Simulation summary

With r2SCAN0, we obtain for CsCuZrS3 (space group Cmcm) a unit cell volume of 575.8 Å³ and a number of formula units Z of 4.

Calculations on Ba3Rh2 (space group R-3) with r2SCAN yield a unit cell volume (hexagonal axes, 45 atoms) of 1462 Å³.

With HSE06, we obtain for Au2AgPdIn2 (space group P-4m2) a unit cell volume of 128.7 Å³ and a number of atoms in the cell of 6.

Calculations on Hf3NbN4 (space group P4/mmm) with MACE-MPA-0 (machine-learned potential) yield a unit cell volume (Z = 1) of 92.20 Å³.